Simulation summary

Task: estimate the DFT (PBEsol) result for marcasite-type manganese diantimonide.
Answer: incompressibility 80 GPa